Task: estimate the GGA-PBEsol result for Mg2AlBiO6 (space group R3).
Answer: cell volume V (hexagonal axes, 30 atoms) 319.9 Å³

Task: estimate the HSE06+D3(BJ) result for NbSnS<sub>2</sub>Se<sub>2</sub> (space group P-6m2).
Answer: cell volume V 123.8 Å³ and number of formula units Z 1

Q: What does r²SCAN give for SrCaYBiO6 (space group P-4n2)?
A: The cell volume V is 290.6 Å³ and the number of atoms in the cell is 20.

Task: estimate the r2SCAN+U result for PbMnIrO<sub>6</sub> (space group P-31c).
Answer: cell volume V 235.1 Å³, number of formula units Z 2 and volume per atom 13.06 Å³

Q: What does r²SCAN give for Cu<sub>72</sub>AuSi<sub>23</sub> (space group P-6m2)?
A: The cell volume V (Z = 1) is 1123 Å³.

Task: estimate the r²SCAN result for BaGaGeF (space group P4/nmm).
Answer: cell volume V 177.2 Å³, number of formula units Z 2 and volume per atom 22.15 Å³

Task: estimate the r²SCAN result for BaYCoMnO5 (space group Pm).
Answer: cell volume V 113.5 Å³ and number of atoms in the cell 9

Q: What does GGA-PBE give for cubic PbF<sub>2</sub>?
A: The cell volume V (Z = 4) is 215.3 Å³.

Task: estimate the PET-OMAD-S (machine-learned potential) result for Ga2AlP3 (space group Imm2).
Answer: cell volume V 242.8 Å³, number of formula units Z 2 and volume per atom 20.23 Å³

Q: What does r²SCAN give for HfTi<sub>2</sub>N<sub>4</sub> (space group P4<sub>1</sub>22)?
A: The cell volume V is 326.2 Å³ and the number of atoms in the cell is 28.

Q: What does r²SCAN give for La<sub>2</sub>Rh<sub>3</sub>IrGa<sub>4</sub> (space group P-4m2)?
A: The cell volume V (Z = 1) is 188.1 Å³.

Q: What does r²SCAN give for Al<sub>7</sub>BN<sub>8</sub> (space group Cm)?
A: The cell volume V (Z = 2) is 313.9 Å³.

Task: estimate the OFR2 result for IrPt<sub>6</sub>CuSi<sub>4</sub> (space group P-43m).
Answer: cell volume V (12 atoms) 180.4 Å³ and volume per atom 15.03 Å³

Q: What does r2SCAN+rVV10 give for Rh<sub>2</sub>TeO<sub>6</sub> (space group P-31m)?
A: The cell volume V is 106.1 Å³ and the number of atoms in the cell is 9.

Task: estimate the r²SCAN result for Sn4S7Se (space group R3m).
Answer: cell volume V (hexagonal axes) 868.2 Å³ and number of formula units Z 3

Task: estimate the r²SCAN result for CeNiSi<sub>4</sub> (space group Cmcm).
Answer: cell volume V (Z = 4) 389.7 Å³

Q: What does optPBE-vdW give for CsRbCu<sub>4</sub>V<sub>2</sub>S<sub>8</sub> (space group Pm)?
A: The cell volume V is 383.9 Å³, the number of atoms in the cell is 16 and the volume per atom is 24.00 Å³.

Q: What does PET-MAD-S 1.6 (machine-learned potential) give for InBP<sub>2</sub> (space group P3m1)?
A: The cell volume V (4 atoms) is 72.55 Å³.

Task: estimate the GGA-PBEsol result for NiAs-type TiTe (space group P6<sub>3</sub>/mmc).
Answer: cell volume V (Z = 2) 81.48 Å³

Q: What does r2SCAN+rVV10 give for Cs2Sc3MgIr8Al2Ge2 (space group I4/mmm)?
A: The cell volume V is 685.4 Å³, the number of formula units Z is 2 and the volume per atom is 19.04 Å³.

Task: estimate the r2SCAN+U result for Lu2Mn7O10 (space group Cmc21).
Answer: cell volume V (Z = 4) 871.7 Å³

Q: What does HSE06 give for Sn<sub>2</sub>SiTeSe<sub>2</sub>S (space group Cm)?
A: The cell volume V is 452.5 Å³ and the number of atoms in the cell is 14.

Q: What does r²SCAN give for La3NiPd (space group C2/m)?
A: The cell volume V is 546.6 Å³, the number of atoms in the cell is 20 and the volume per atom is 27.33 Å³.

Task: estimate the GGA-PBEsol result for WRh (space group P4/mmm).
Answer: cell volume V (Z = 1) 28.92 Å³

Q: What does r2SCAN+D3(BJ) give for VWS₄ (space group Cmm2)?
A: The cell volume V (Z = 2) is 211.3 Å³.

Q: What does r2SCAN+rVV10 give for GeSc<sub>4</sub>STe<sub>6</sub> (space group P-3m1)?
A: The cell volume V is 333.9 Å³ and the number of formula units Z is 1.

Task: estimate the EAM (force field) result for PtNi<sub>3</sub>Cu<sub>2</sub>Al<sub>4</sub> (space group P3m1).
Answer: cell volume V 148.2 Å³ and number of formula units Z 1

Task: estimate the PET-OMAD-S (machine-learned potential) result for V5Cu (space group Cmmm).
Answer: cell volume V 152.1 Å³, number of formula units Z 2 and volume per atom 12.67 Å³

Q: What does r2SCAN+U give for K2UCl5 (space group Pnma)?
A: The cell volume V is 904.6 Å³, the number of formula units Z is 4 and the volume per atom is 28.27 Å³.

Task: estimate the r²SCAN result for Zr3Tc2In (space group P4/mmm).
Answer: cell volume V (Z = 1) 115.3 Å³ and volume per atom 19.22 Å³

Q: What does r²SCAN give for BaCaMg (space group I4mm)?
A: The cell volume V is 253.6 Å³ and the number of formula units Z is 2.

Q: What does MACE-MPA-0 (machine-learned potential) give for Ag<sub>3</sub>AuS<sub>2</sub> (space group R32)?
A: The cell volume V (hexagonal axes, Z = 3) is 450.5 Å³.